Calculated properties

With HISS, we obtain for CrHfCN (Cm) a calculated maximum bandgap in the neighbourhood of the Fermi energy of 0.721 eV, a calculated energy separation between the highest filled and lowest empty states of 0.721 eV and a maximum spin magnetic moment on a single atom of 2.622 μB.
Calculations on HfSnO4 (I-4m2) with HSE06 yield a calculated maximum bandgap in the neighbourhood of the Fermi energy of 4.899 eV and a calculated energy separation between the highest filled and lowest empty states of 4.899 eV.